Q: What does r2SCAN with HSE06 band edges give for N on O's site in YScO2(O2) [Cm] (site 2a at 0.78 0 0.66)?
A: The unpaired electrons (charge +1) is 2, the unpaired electrons (charge 0) is 1 and the unpaired electrons (charge -1) is 0.00.

Q: What does r2SCAN meta-GGA give for Ta3Ru4Zn [P4/mmm]?
A: The nearest neighbours (Ru–Zn) is 2.69 Å and the nearest neighbours (Ta–Ru) is 2.69 Å.

Task: estimate the PET-OMAD-S (machine-learned potential) result for Mo3WSe12 [R-3].
Answer: bulk modulus 75 GPa

Q: What does SevenNet-0 (machine-learned potential) give for Sr2LaMg3Pd6Hg3 [F222]?
A: The bulk modulus is 67 GPa.

Q: What does r2SCAN meta-GGA give for Ag7S2F2 [C2/m]?
A: The mean Bader basin volume (Ag) is 18.3 Å³, the mean Bader basin volume (S) is 18.5 Å³ and the mean Bader basin volume (F) is 13.5 Å³.

Task: estimate the rVV10 result for KSrSb [P4/nmm] (remark: doubtful).
Answer: hole mass (harmonic mean over directions) 1.305 m_e

Task: estimate the r2SCAN meta-GGA result for orthorhombic ZnTa2O6 (for T = 600 K).
Answer: lattice thermal conductivity 2.0 W/(m K), isotopically pure lattice thermal conductivity 2.0 W/(m K), lattice thermal conductivity in 100 nm grains 1.8 W/(m K), lattice thermal diffusivity 0.59 mm²/s, isochoric heat capacity 3.38 MJ/(m³ K) and heat capacity weighted anharmonic linewidth percent of frequency 6.6

Q: What does r2SCAN+rVV10 give for Zr2TeS3 [C2/m]?
A: The exfoliation energy is 16.1 meV/Å², the exfoliation energy is 65 meV/atom and the layer ionisation energy is 5.34 eV.

Task: estimate the r2SCAN meta-GGA result for Sc3Hf3FeTe2 [Amm2].
Answer: states at the Fermi level per eV per atom of its element (Sc 3d) 0.86, states at the Fermi level per eV per atom of its element (Hf 5d) 0.81, states at the Fermi level per eV per atom of its element (Fe 3d) 0.71, states at the Fermi level per eV per atom of its element (Te 5s) 0.004 and states at the Fermi level per eV per atom of its element (Te 5p) 0.054

Q: What does r2SCAN+rVV10 give for HfSBr [Pmmn]?
A: The volume is 23.5 Å³ per atom.

Q: What does r2SCAN+rVV10 give for La2IrBr [R-3m]?
A: The interband ε2 (0.5 eV) is 38, the interband ε2 (0.75 eV) is 24, the interband ε2 (1 eV) is 12, the interband ε2 (1.25 eV) is 6.4, the interband ε2 (1.5 eV) is 4.9 and the interband ε2 (2 eV) is 6.5.

Q: What does r2SCAN meta-GGA give for a random alloy of CaCuAuSi2 [I4/mmm]?
A: The volume is 17.5 Å³ per atom.

Task: estimate the r2SCAN meta-GGA result for Na2PdRh2Se6 [C2/m].
Answer: energy above hull 21 meV/atom, cohesive energy 3.63 eV/atom and density 5.63 g/cm³

Q: What does r2SCAN with HSE06 band edges give for LaTe on a GaP(110) substrate (remark: this method failed its lab check)?
A: The electron barrier is 1.14 eV and the hole barrier is 1.09 eV.

Q: What does r2SCAN+U give for K2Cu3Zn(PO4)3F [P21/m]?
A: The mean Bader charge (K) is 0.89 e, the mean Bader charge (Cu) is 1.30 e, the mean Bader charge (Zn) is 1.41 e, the mean Bader charge (P) is 3.87 e, the mean Bader charge (O) is -1.50 e and the mean Bader charge (F) is -0.75 e.

Q: What does r2SCAN meta-GGA give for LaNiAs [P63/mmc]?
A: The mean Bader basin volume (La) is 21.4 Å³, the mean Bader basin volume (Ni) is 16.4 Å³ and the mean Bader basin volume (As) is 23.8 Å³.